Simulation summary

- tetragonal MgRu2P2 (I4/mmm, tetragonal): r²SCAN magnetic moment 0.00 μB/formula unit
- monoclinic Ti6As2O (C2/m, monoclinic): r²SCAN magnetic moment 0.00 μB/formula unit
- CdCl2-type nickel chloride: vdW-DF2 (remark: in its own antiferromagnetic order) magnetic moment 0.00 μB/formula unit
- tetragonal V4FePt5 (P4/mmm, tetragonal): r²SCAN magnetic moment 0.00 μB/formula unit
- monoclinic K2Er2B2TeO10 (P21/c, monoclinic): r²SCAN (remark: 4f moments left out) magnetic moment 0.00 μB/formula unit
- UTiO5 (C2/c): r2SCAN+rVV10 magnetic moment 0.00 μB/formula unit
- TaNb2Bi (P4/nmm): r2SCAN+rVV10 magnetic moment 0.00 μB/formula unit
- tetragonal URh2Ge2 (P4/nmm, tetragonal): r²SCAN magnetic moment 0.00 μB/formula unit
- FePdBe2 (I4/mmm): r²SCAN magnetic moment 2.46 μB/formula unit
- orthorhombic LiRhPb (Pnma, orthorhombic): r²SCAN magnetic moment 0.00 μB/formula unit
- tetragonal TiRh: vdW-DF2 magnetic moment 0.00 μB/formula unit
- rhombohedral Ca3BiO6 (R-3, rhombohedral): r²SCAN magnetic moment 1.0 μB/formula unit
- rhombohedral Li3Sr4PdP2 (R3m, rhombohedral): r²SCAN magnetic moment 0.79 μB/formula unit
- tetragonal SrCuSF (P4/nmm, tetragonal): r²SCAN magnetic moment 0.00 μB/formula unit
- orthorhombic Al2GeO4F2 (Pnma, orthorhombic): HSE magnetic moment 0.00 μB/formula unit
- tetragonal ZrFePd2 (I4/mmm, tetragonal): HSE (remark: another spin order may be lower) magnetic moment 3.08 μB/formula unit
- rhombohedral potassium hexafluorovanadate(V) (KVF6) (R-3m, rhombohedral): GGA-PBE magnetic moment 0.00 μB/formula unit
- orthorhombic PtCo3Ge2Si2 (Amm2, orthorhombic): GGA-PBEsol (remark: another spin order may be lower) magnetic moment 1.46 μB/formula unit
- monoclinic Ti3MnO8 (Cm, monoclinic): r2SCAN+rVV10 (remark: another spin order may be lower) magnetic moment 3.0 μB/formula unit
- NdFe4P12 (Im-3): GGA-PBE (remark: 4f moments left out) magnetic moment 0.00 μB/formula unit
- orthorhombic Re4Al3Si5 (Pmm2, orthorhombic): r²SCAN magnetic moment 0.00 μB/formula unit
- monoclinic Bi4BrCl3 (Cm, monoclinic): r2SCAN+rVV10 magnetic moment 0.00 μB/formula unit
- monoclinic Na2CuCdF6 (P21/c, monoclinic): r2SCAN+U magnetic moment 0.00 μB/formula unit
- tetragonal W2MnPtNi2 (P4mm, tetragonal): SOGGA magnetic moment 0.00 μB/formula unit